First-principles data

Formula & Symmetry & Functional & Result \\
\hline
Sr6CTeCl6 & P4/mmm, tetragonal & optB86b-vdW & unit cell volume (Z = 1) 432.9 Å³ \\
PbHgSe2 & I-42d, tetragonal & HSE & unit cell volume (16 atoms) 553.1 Å³; volume per atom 34.57 Å³ \\
KAlO2 & Fd-3m, cubic & PET-MAD-S 1.6 (machine-learned potential) & unit cell volume (Z = 8) 508.4 Å³ \\
HfZrCu & P4/mmm, tetragonal & r²SCAN & unit cell volume 113.5 Å³; number of atoms in the cell 6; volume per atom 18.92 Å³ \\
PbHgSTe & R3m, rhombohedral & GGA-PBE & unit cell volume (hexagonal axes) 431.4 Å³; number of atoms in the cell 12 \\
Ca3STe2 & P-3m1 & r²SCAN & unit cell volume 175.4 Å³; number of formula units Z 1 \\
Ti6WMoC4 & R3m, rhombohedral & SevenNet-l3i5 (machine-learned potential) & unit cell volume (hexagonal axes, 36 atoms) 464.5 Å³; volume per atom 12.90 Å³ \\
Ge2Ga2Te5 & P-3m1 & rVV10 & unit cell volume 256.9 Å³; number of formula units Z 1 \\
Pb6S5Se & C2/m & PET-OMAD-S (machine-learned potential) & unit cell volume 628.3 Å³; number of formula units Z 2 \\
In2MnTi2S6 & C2/m, monoclinic & SevenNet-l3i5 (machine-learned potential) & unit cell volume 479.7 Å³; number of formula units Z 2 \\
K8(H6TeO6)(P8O24)·2H2O & P-1, triclinic & r²SCAN & unit cell volume 788.2 Å³; number of atoms in the cell 59; volume per atom 13.36 Å³ \\
CSi3 & P-4m2 & GFN1-xTB (tight binding) & unit cell volume 64.16 Å³; number of atoms in the cell 4 \\